Computed values

According to r2SCAN, cubic ScPdAuGa (F4̄3m) has a C_abs/V of a small sphere in water (400–700 nm) of 26 μm²/μm³ and a C_abs/V of a small sphere in water (700–1350 nm) of 4.3 μm²/μm³.

At the HISS level, La3Al15Ge5O37 (Cc) shows a calculated VBM–CBM gap of 5.09 eV.

According to r2SCAN, MgTa3S6 (P6322) has a heat of formation of -1.38 eV per atom.

At the r²SCAN+U+rVV10 level, trigonal Cs₂LiNiI₆ (P3̄m1) shows a density of electronic states at εF of 0.36 per eV per atom.